Calculated properties

crystal; symmetry; theory; direction-averaged coefficient of linear thermal expansion (CLTE) at 300 K [ppm/°C]; mean CLTE, 300 K to 1000 K [ppm/°C]; full-QHA average linear expansion coefficient α at 300 K [ppm/°C]; average Gruneisen parameter at 300 K; thermal pressure coefficient at 300 K [MPa/K]; relative volume increase due to zero-point motion [% of volume]
orthorhombic CaV₂O₅; Pmmn, #59; r2SCAN+U; 9.9; 11.3; 10.2; 0.84; 2.0; 0.79
hexagonal Hf₅Ge₃; P6₃/mcm, #193; r2SCAN meta-GGA; 7.8; 8.2; 8.2; 1.56; 3.3; 0.26